Computed values

Q: What does r2SCAN+U give for BiNiB3O7 (space group Aem2)?
A: The cell volume is 441.6 Å³, the number of atoms in the cell is 48 and the volume per atom is 9.200 Å³.

Task: estimate the r²SCAN result for Zr8Co3Ni (space group P422).
Answer: cell volume 219.4 Å³ and number of formula units Z 1

Task: estimate the vdW-DF3-opt2 result for monoclinic BiRbGeS<sub>4</sub> (space group P2<sub>1</sub>/c, No. 14).
Answer: cell volume (28 atoms) 749.6 Å³

Task: estimate the r²SCAN result for orthorhombic Sr<sub>3</sub>AsBi (space group Pmmn, No. 59).
Answer: cell volume (Z = 2) 364.7 Å³